Simulation summary

| Crystal | Symmetry | Case | Method | Remark | Result |
|---|---|---|---|---|---|
| gallium nitride (0001) contacted by scandium monoselenide | - | - | r2SCAN with HSE06 band edges | this method failed its lab check | n-type barrier height 0.82 eV; p-type barrier height 2.33 eV |
| 2H-YCuO2 | P63/mmc | -1% biaxial strain in the (0001) plane | MACE-MPA-0 (machine-learned potential) | - | atomic volume 15.7 Å³/atom |
| spinel Tm2MgSe4 | - | - | DFT-HSE06 | 4f levels left out | computed energy band gap 2.23 eV |
| zinc-blende cadmium(II) sulfide | - | (100) facet, top layer half a plane of Cd, then S | DFT-r2SCAN | - | surface energy σ 0.62 J m⁻² |
| monoclinic NpAmO5 | No. 15 | - | DFT-HSE06 | - | computed energy band gap 1.83 eV |
| Pt2AlSn4 | R-3m | - | DFT-r2SCAN | - | Fermi-level density of states g(EF) in the presence of SOC 0.23 per eV per atom |
| tetragonal Mg30CoNbO32 | No. 123 | - | r2SCAN+U | - | electron occupation of the 3d subshell per cobalt atom 7.9; occupied Co 3d band center relative to the valence band maximum -0.84 eV; electron occupation of the 4d subshell per niobium atom 3.4; occupied Nb 4d band center relative to the valence band maximum -3.61 eV; electron occupation of the 2p subshell per oxygen atom 5.5; occupied O 2p band center relative to the valence band maximum -5.35 eV |
| m-hafnium dioxide | - | defect pair of a substitutional Ca impurity at the Hf site and H in an interstitial position | DFT-HSE06 | the host may rearrange around Ca_Hf–H_i(+2); shallow levels aren't counted | upper limit of the stable charge-state range 2 e |
| orthorhombic MnFeGe | No. 62 | - | DFT-r2SCAN | - | enthalpy of formation -0.16 eV per atom |
| monoclinic InCu3Au4Sn4 | No. 12 | (100) facet, 6.6 Å film | DFT-r2SCAN | - | average nearest-neighbor distance ⟨dNN⟩ 2.741 Å; slab thickness between the outermost nuclei 4.105 Å; shortest interatomic distance d_min 2.657 Å |
| orthorhombic ZnSnAsP | No. 24 | - | r2SCAN shifted to the HSE06 gap | - | static refractive index n(0) 3.32; electronic part of the relative permittivity (εel) 11.0; n(589 nm) 3.98; Δn(λ → ∞) 0.032; birefringence (λ = 589 nm) 0.066; photon energy at which the direct absorption coefficient reaches 1 μm⁻¹ 1.22 eV |
| rhombohedral TaTe2H | No. 160 | substitutional Br impurity at the Te site (site 2 of 2), 1 in 32 | DFT (LDA) | doubtful: it includes the strain energy of another functional's geometry | substitution energy E_sub 0.24 eV |
| monoclinic BiGaAl2O6 | No. 15 | - | DFT-HSE06 | - | computed energy band gap 4.06 eV |
| CoPd4In | Cmmm | - | DFT-PBEsol | - | wavenumber of the lowest-lying optical phonon at the Brillouin zone centre (negative if imaginary) 123.5 cm-1 |
| triclinic NiInZrS3 | No. 2 | - | DFT-HSE06 | - | computed energy band gap 0.76 eV |
| triclinic ZnNiSb2O5 | No. 2 | - | r2SCAN+U+rVV10 | - | enthalpy of formation -1.43 eV per atom |
| orthorhombic Sr3(SO4)F4 | No. 51 | - | DFT-HSE06 | - | atomic volume 14.6 Å³/atom |
| hexagonal EuIn2P2 | No. 194 | - | r2SCAN+rVV10 | - | bulk modulus K 61 GPa |
| monoclinic Mg2ZrTiN4 | No. 10 | - | DFT-r2SCAN | has imaginary modes; without LO-TO splitting | highest optical phonon frequency at Γ 700 cm-1 |
| triclinic C8H16CoO12 | No. 2 | - | r2SCAN+U+rVV10 | - | total magnetic moment per atom 0.00 μB per atom |
| trigonal LiBiCdF6 | No. 163 | - | DFT-r2SCAN | - | ΔE(VB1–VB2) 0.43 eV |
| orthorhombic Pb2SnS3 | No. 71 | - | AM05 | - | atomic volume 25.7 Å³/atom |
| orthorhombic ZrSi (zirconium monosilicide) | No. 65 | - | DFT-PBEsol | - | density of states within about 0.2 eV of the Fermi energy 0.469 states/eV per atom; ⟨vF⟩ 4.791 10⁵ m/s |
| tetragonal BiInNbO6 | No. 102 | - | DFT-r2SCAN | - | total magnetic moment per atom 0.00 μB per atom |
| La2Si3O9 | P63/m | - | DFT-r2SCAN | - | avg. on-site spring constant k of La 188 N/m; avg. on-site spring constant k of Si 742 N/m; avg. on-site spring constant k of O 307 N/m |
| trigonal CoGeIrO6 | No. 163 | - | r2SCAN+U | - | largest spin magnetic moment in an atom-centered sphere 2.61 μB; energy change from the most favourable altermagnetic order to the most favourable competing order -70 meV per magnetic atom |
| SrCu3Ge4O12 | Im-3 | - | r2SCAN+U | - | calculated density 6.60 g/cm^3; energy above the lowest-energy combination of other phases 45 meV/atom |
| orthorhombic Sr2CaAlO4F | No. 69 | - | DFT-r2SCAN | - | nearest-neighbour Al–O distance 1.76 Å; nearest-neighbour Ca–O distance 2.33 Å; nearest-neighbour Sr–O distance 2.43 Å; nearest-neighbour Sr–F distance 2.44 Å |
| cubic zirconium nitride (100)/cubic hafnium carbide (100) interface | - | - | r2SCAN+rVV10 | - | work of separation W_sep 4.28 J m⁻²; minimum distance across the interface d_min 2.25 Å; contact potential difference Φ(ZrN) − Φ(HfC) -1.95 eV |
| monoclinic NiV2Se4 | No. 12 | - | DFT-r2SCAN | - | interband ε2 at 0.5 eV 11; interband ε2 at 0.75 eV 11; interband ε2 at 1 eV 16; interband ε2 at 1.25 eV 16; interband ε2 at 1.5 eV 16; interband ε2 at 2 eV 11 |
| orthorhombic CaV3Sb4 | No. 69 | - | DFT-r2SCAN | - | mean atoms-in-molecules (AIM) basin volume for Ca 14.4 Å³; mean atoms-in-molecules (AIM) basin volume for V 12.6 Å³; mean atoms-in-molecules (AIM) basin volume for Sb 30.1 Å³ |
| trigonal W2MoTe4Se2 | No. 156 | - | DFT-HSE06 | - | computed direct gap Eg^dir 0.73 eV; computed band gap including spin-orbit coupling 0.40 eV; computed direct band gap with SOC 0.40 eV |